DFT results

At the r2SCAN+rVV10 level, K₂LiGaAs₂ [#72] shows a total spin moment of 0.00 μB/formula unit.